Task: estimate the SevenNet-0 (machine-learned potential) result for MnCo (Pm-3m, cubic).
Answer: unit cell volume 21.51 Å³ and number of formula units Z 1

Task: estimate the PBE+U result for Mn2P3O10 (P21/m, monoclinic).
Answer: unit cell volume (Z = 2) 371.1 Å³ and volume per atom 12.37 Å³